{"compound": "Cs2AgRhH6", "space_group": "P-3m1", "method": "PBEsol", "lowest optical phonon frequency at Γ (imaginary shown as negative) [cm-1]": 13.51, "one-third of the trace of the high-frequency dielectric tensor": 3.974, "directionally averaged long-wavelength refractive index": 1.994, "birefringence (ne − no)": 0.380}
{"compound": "CsUO3Cl", "space_group": "P21/m", "system": "at 300 kelvin", "method": "r²SCAN", "median mean free path of heat-carrying phonons [nm]": 3.2, "median speed of heat-carrying phonons [km s⁻¹]": 1.6, "τ_median of heat-conducting phonons [ps]": 2.5}
{"compound": "In6Ga3Br14", "space_group": "P3", "method": "r²SCAN+rVV10", "enthalpy of formation [eV atom⁻¹]": -0.79}
{"compound": "La7ZnCl12", "space_group": "R-3", "method": "r²SCAN+rVV10", "magnetization M [μB/atom]": 0.00}
{"compound": "Ti3NiPd2Ge3", "space_group": "Amm2", "system": "+4.5% uniaxial deformation along [100], cell otherwise fixed", "method": "MACE-MPA-0 (machine-learned potential)", "lowest optical phonon frequency at Γ (imaginary shown as negative) [cm-1]": 75.09}
{"compound": "Sn3SiS4Se4", "space_group": "P2/m", "system": "(100) plane strained biaxially by -0.75%", "method": "r²SCAN+D3(BJ)", "harmonic mean of the directional hole effective masses [m₀]": 0.476, "strain energy Es [meV per atom]": 1.434, "mean in-plane stress σ∥ (positive = tensile) [GPa]": -1.249}
{"compound": "InGaAsP", "space_group": "R3m", "method": "r²SCAN with spin–orbit coupling", "remark": "The undoped crystal's own electrons and holes change the coefficient by 10 μV/K or more up to 10¹⁸ per cm³ at 600 K and up to 10¹⁹ at 900 K, and the second set's often at heavier doping and lower temperature too. Those values, of which some even have their sign reversed, hang on the gap, and on giving electrons and holes the same relaxation time. r2SCAN usually makes a gap too narrow. HSE06 gives these bands a gap of 0.61 eV", "Seebeck tensor component Saa at room temperature without doping [μV/K]": -228, "Seebeck tensor component Saa at 600 K without doping [μV/K]": -144, "Seebeck tensor component Saa at 900 K without doping [μV/K]": -108, "thermopower S (undoped, c direction, 300 K) [μV/K]": -452, "thermopower S (undoped, c direction, 600 K) [μV/K]": -238, "thermopower S (undoped, c direction, 900 K) [μV/K]": -156}
{"compound": "BaSrRhH5", "space_group": "Imm2", "system": "+2.4% uniaxial deformation along [100], cell otherwise fixed", "method": "EV93", "CBM effective mass [m₀]": 0.80}